{"compound": "CrRuP", "space_group": "P-62m", "method": "hybrid DFT (HSE06)", "calculated VBM–CBM gap [eV]": 0.00}